First-principles data

Task: estimate the SCAN0 result for MgBaO2 (P4/nmm) (at 8 GPa).
Answer: calculated energy gap 5.26 eV